{"formula": "AuCuPd₂Ti", "sg": "P2₁/m, monoclinic", "xc": "r²SCAN", "average interband contribution to Im(ε) in the 800–2500 nm range": 33}